DFT results

compound & space group & system & theory & remark & surface energy σ [J m⁻²] \\
\hline
monoclinic LiFe₂I₆ (lithium iron iodide) & C2/c, No. 15 & (221̄) surface plane & r²SCAN & perhaps lowered by a distortion & 0.06 \\
Ca5Ag & P4/mmm & (110) surface, 8.0 Å film & r²SCAN+SOC & doubtful: it includes the strain energy of another functional's geometry & 0.53 \\
cubic La₃BiO (lanthanum bismuth oxide) & Pm3̄m, No. 221 & (111) surface plane & r²SCAN+rVV10 & - & 0.99 \\
rhombohedral Co₃RhSn₃Ge₃Te₆(101̄1) & R3̄, No. 148 & spin-restricted & r²SCAN & - & 0.74 \\
Sc2V3O8 & P-1 & (01-1) surface, ending in O over O and ScV & r²SCAN+U & - & 1.26 \\
orthorhombic CaY₂S₄ (calcium yttrium sulfide) & Pnma, No. 62 & (100) surface plane, terminated by a half layer of S over a half layer of S, Y, Ca, Y, S, S, S, S, Y, Ca, Y and 2 S & r²SCAN & - & 0.88 \\
monoclinic K₂MgGeS₄(100) & C2, No. 5 & 3.5 Å thin film & rMS-RPBEl & doubtful: it includes the strain energy of another functional's geometry & 0.24 \\
ZrMn6Sn6 & P6/mmm & (10-11) surface, ending in 2 Sn over 3 Mn & r²SCAN & - & 0.96 \\
triclinic CaBi₂F₁₂ (calcium bismuth fluoride) & P1̄, No. 2 & (010) surface plane, terminated by 2 F over Bi, 4 F and Ca & r²SCAN+rVV10 & - & 0.30 \\
La8Ta6WSiO32 & P1 & (1-10) surface & r²SCAN & - & 1.04 \\
orthorhombic Sc-Ni-Pd compound Sc₆Ni₂Pd(130) & Immm, No. 71 & spin-restricted & r²SCAN & - & 1.42 \\
PbSnO4 & I-4 & (110) surface & r²SCAN & perhaps lowered by a distortion & 0.31 \\